First-principles data

DFT-LDA gives Cd4S2TeSe in Pm, No. 6 a conventional cell volume of 217.7 Å³ and a number of formula units Z of 1.

DFT-LDA gives rock-salt ScP a cell volume V of 141.1 Å³ and a number of formula units Z of 4.

DFT (PBEsol) gives α-Sc a unit cell volume (2 atoms) of 47.27 Å³ and a volume per atom of 23.64 Å³.

r2SCAN meta-GGA gives In2Ga2P3Sb in Cmm2, No. 35 a unit cell volume of 399.5 Å³ and a number of formula units Z of 2.

r2SCAN+rVV10 predicts that NaHgUBr6 in P-31c, No. 163 has a unit cell volume of 638.3 Å³ and a number of formula units Z of 2.

r2SCAN+rVV10 gives Pr2ZrS5 in Pnma a volume of the conventional unit cell of 692.2 Å³ and a number of formula units Z of 4.

r2SCAN meta-GGA predicts that Ir2ZnB2 in I4/mmm, No. 139 has a cell volume (Z = 2) of 110.8 Å³.

HISS gives Cu2Zn3 in R-3m, No. 166 a unit cell volume (hexagonal axes) of 197.0 Å³ and a number of formula units Z of 3.